First-principles data

* SrPtGa3 (space group Cmcm): r²SCAN permittivity at 633 nm (ε1) -7.3, permittivity at 633 nm (ε2) 23